Calculated properties

compound; symmetry; theory; result
caesium hexafluoroarsenate; R-3m; r2SCAN; "density 3.81 g/cm³; energy above competing phases -287 meV/atom; cohesive energy 3.77 eV/atom"
BaMo2S3; P-1; r2SCAN; "density 4.44 g/cm³; cohesive energy 4.92 eV/atom"
LaSc5; Cm; r2SCAN; density 3.74 g/cm³
Ag2CdSnTe4; I-42m; r2SCAN+rVV10; "density 5.97 g/cm³; energy above competing phases 26 meV/atom; cohesive energy 2.87 eV/atom"